[PET-OMat-S (machine-learned potential)] Ba2CoMnO5 (space group P4/mmm): unit cell volume (Z = 1) = 130.6 Å³
[PBEsol+D3(BJ)] Ag7Ga2 (space group P-3m1): unit cell volume (9 atoms) = 141.9 Å³, volume per atom = 15.77 Å³
[LDA] Sr2CaF6 (space group P-3m1): unit cell volume (Z = 1) = 129.1 Å³
[r2SCAN+rVV10] Cu3Ga3Te4Se2 (space group C2): unit cell volume (48 atoms) = 1205 Å³
[PBEsol] InGa5PSb5 (space group Pmm2): unit cell volume (12 atoms) = 335.3 Å³
[HISS] WTa2Ru5 (space group Fmm2): unit cell volume = 468.0 Å³, number of formula units Z = 4, volume per atom = 14.62 Å³
[vdW-DF2] ordered In0.25Al0.75Sb0.5As0.5 (space group R3m): unit cell volume (hexagonal axes, 24 atoms) = 727.8 Å³, volume per atom = 30.32 Å³
[SevenNet-0 (machine-learned potential)] TaNbN2 (space group P-3m1): unit cell volume = 87.90 Å³, number of formula units Z = 2